Calculated properties

r2SCAN gives β-MoB2 (R-3m) a magnetic moment per atom of 0.00 Bohr magnetons per atom.

r2SCAN predicts that hexagonal Sc2HfAs2Te (P6_3/mmc) has a magnetic moment per atom of 0.00 Bohr magnetons per atom.

r2SCAN predicts that orthorhombic VNiB3 (Cmcm) has a magnetic moment per atom of 0.00 Bohr magnetons per atom.

r2SCAN predicts that ZrMnFe3P2 (Pmn21) has a magnetic moment per atom of 0.00 Bohr magnetons per atom.

r²SCAN+rVV10 gives orthorhombic RbKPtP2 (Cmcm) a magnetic moment per atom of 0.00 Bohr magnetons per atom.

LDA gives cubic CaMg (Pm-3m) a magnetic moment per atom of 0.00 Bohr magnetons per atom.

r²SCAN+rVV10 gives tetragonal LiOH·2H2O (I4cm) a magnetic moment per atom of 0.00 Bohr magnetons per atom.

r2SCAN gives Cs2WO4 (Fd-3m) a magnetic moment per atom of 0.00 Bohr magnetons per atom.

HSE06 gives Rh2O3(II)-type Fe2O3 a magnetic moment per atom of 0.00 Bohr magnetons per atom. Experimentally, Fe2O3 (γ, Fd-3m) has a saturation moment per atom of 0.48 μB (per Fe8/3O4 formula unit).

r²SCAN+U+rVV10 predicts that hexagonal CoO has a magnetic moment per atom of 0.00 Bohr magnetons per atom.

r²SCAN+rVV10 gives Rb3AuS (P63/mmc) a magnetic moment per atom of 0.00 Bohr magnetons per atom.

r²SCAN+rVV10 predicts that FrSb3F10 (C2/m) has a magnetic moment per atom of 0.00 Bohr magnetons per atom.